Calculated properties

Rh4Ba2Sb3As (P-4m2) by r2SCAN meta-GGA -> unit cell volume 225.0 Å³, number of formula units Z 1
TiNbAl6 (C2/m) by r2SCAN meta-GGA -> unit cell volume (16 atoms) 250.8 Å³, volume per atom 15.68 Å³
Au12InSi (R-3) by PET-OMAD-S (machine-learned potential) -> volume of the unit cell (hexagonal axes, 42 atoms) 723.2 Å³, volume per atom 17.22 Å³
Al2PdNi3Hf2 (P3m1) by r2SCAN meta-GGA -> unit cell volume (Z = 1) 119.0 Å³, volume per atom 14.88 Å³
cadmium metaarsenate (P-31m) by PET-OMAD-S (machine-learned potential) -> unit cell volume (Z = 1) 102.0 Å³
Hf2TiB6 (P6/mmm) by DFT-LDA -> cell volume V (9 atoms) 82.32 Å³
Ca3Sn2PbTe6 (C2/m) by HSE06 hybrid DFT -> cell volume 787.4 Å³, number of formula units Z 2
Cd2Ca2O3S (P4/mmm) by MACE-MPA-0 (machine-learned potential) -> unit-cell volume 130.5 Å³, number of atoms in the cell 8, volume per atom 16.31 Å³
Bi2AgPdTiNa (I212121) by r2SCAN meta-GGA -> cell volume (24 atoms) 554.6 Å³, volume per atom 23.11 Å³
Pb2La3Ca3 (R-3m) by SevenNet-l3i5 (machine-learned potential) -> unit-cell volume (hexagonal axes, 24 atoms) 799.2 Å³
YbNi2Si2 (I4/mmm) by HSE06 hybrid DFT -> cell volume V (10 atoms) 150.0 Å³, volume per atom 15.00 Å³
iridium monosilicide (Pm-3m) by PET-OMAD-S (machine-learned potential) -> unit cell volume (Z = 1) 26.30 Å³